compound	functional	compliances at 0 K (S11 + S12) [1/TPa]	compliances at 0 K (S13) [1/TPa]	compliances at 0 K (S33) [1/TPa]
MAX-phase niobium gallium carbide	DFT (r2SCAN)	3.75	-1.86	5.38